First-principles data

Calculations on Al replacing Mg (Al_Mg) in ordered Mg0.5Cd0.5Te (space group Pmc2_1, #26) (under the most favorable growth conditions for the defect) with r²SCAN+rVV10 with HSE06 band edges (remark: further charges may be stable) yield a formation energy in the +1 charge state with the Fermi level at the valence band maximum of -1.18 eV and a formation energy in the -1 charge state with the Fermi level at the valence band maximum of 3.47 eV.

Calculations on TaMo5 (space group Cmmm, #65) (+2% (001) biaxial strain, out-of-plane dimension fixed) with r2SCAN yield a D(E) averaged from about 0.2 eV below to about 0.2 eV above E_F of 0.493 states/eV per atom, a strain-induced change in total energy of 22.78 meV/atom and an average of the two in-plane principal stresses (tension taken as positive) of 10.78 GPa.

With r²SCAN+U, we obtain for BaNiRuO6 (space group C2, #5) a dE_g/dP of -4.0 meV/GPa, a calculated V(dE_g/dV) of 0.33 eV, a calculated V(∂E_g^dir/∂V) of 0.81 eV, a relative change in magnetic moment per unit volumetric strain, (dM/M)/(dV/V) of 0.63 and a bulk modulus (K) of 80.4 GPa.

With r2SCAN, we obtain for the crystalline Hf3Mo–Al2O3 interface (remark: a learned potential made the glass) a vacuum work function of the separated metal slab of 4.035 eV and an unrelaxed interfacial separation energy per unit area of 3.884 J/m².

Calculations on SbAsTeSe2 (space group R3m, #160) with r²SCAN + SOC (remark: The undoped crystal's own electrons and holes change the coefficient by 10 μV/K or more up to 10¹⁹ per cm³ at 600 K and up to 10²⁰ at 900 K, and the second set's often at heavier doping and lower temperature too. Those values hang on the gap, and on giving electrons and holes the same relaxation time. r2SCAN usually makes a gap too narrow. HSE06 gives these bands a gap of 0.32 eV) yield a 300 K intrinsic carrier concentration of 6.5e+16 per cm³, a 600 K intrinsic carrier concentration of 1.7e+18 per cm³ and a 900 K intrinsic carrier concentration of 1e+19 per cm³.

With r2SCAN, we obtain for ZrTaC2 (space group R-3m, #166) a second-order elastic constant C11 of 552 GPa, a second-order elastic constant C12 of 138 GPa, a second-order elastic constant C13 of 160 GPa, a second-order elastic constant C33 of 535 GPa, a second-order elastic constant C44 of 226 GPa and a second-order elastic constant C14 of 28.3 GPa.

With r²SCAN+U+rVV10 shifted to the HSE06 gap, we obtain for Sr2MnSnCl8 (space group P2/m, #10) a n (λ = 589 nm, E at 40° to a) of 1.82, a refractive index n for 589 nm light polarised at 41° to the c axis of 1.86 and an index of refraction along b at a wavelength of 589 nm of 1.91.

Calculations on V3SI3Br4 (space group Cm, #8) with r²SCAN+U+rVV10 yield a volume of 28 Å³/atom.

Calculations on Cu3Ir (space group P6_3/mmc, #194) with rev-vdW-DF2 (remark: doubtful: it includes the strain energy of another functional's geometry) yield an enthalpy of formation of 0.2 eV per atom.

With r²SCAN+rVV10 and r²SCAN, we obtain for Ba2YInS5 (space group Cmc2_1, #36) a maximum longitudinal piezoelectric stress coefficient of 0.28 C m⁻², a maximum longitudinal piezoelectric coefficient d_33* of 5.2 pC/N, a maximum piezoelectric strain constant in shear of 7.8 pC/N, a hydrostatic charge coefficient d_h (absolute value) of 4.2 pC/N, a largest longitudinal piezoelectric voltage constant of 45.1 mV m/N and a highest thickness coupling coefficient k_t² of 0.9 %.

Calculations on N replacing O (N_O) in rutile germanium(IV) oxide (space group P4_2/mnm, #136) with r²SCAN with HSE06 band edges yield a zero-phonon line (ZPL) for hole capture at q = -1 of 2.41 eV, an E_rel (h⁺ capture at q = -1) of 1.06 eV, a ⟨ħω⟩ (h⁺ capture, initial q = -1) of 65 meV, a lower-bound estimate of the Huang–Rhys parameter S for hole trapping in charge state -1 of 16.2, a classical activation barrier to radiationless hole capture at a centre of charge -1 of 0.43 eV and an E_em (radiative h⁺ capture, initial charge -1) of 1.35 eV.

Calculations on Cs2LiSbCl6 (space group Fm-3m, #225) with r²SCAN+rVV10 shifted to the HSE06 gap yield a long-wavelength refractive index of 1.92, an optical dielectric constant of 3.67, a refractive index at 589 nm of 1.98, an Abbe value of 18, a direct optical absorption onset E_onset at 1 μm⁻¹ of 4.15 eV and a calculated absorption onset relative to the band gap of 0.42 eV.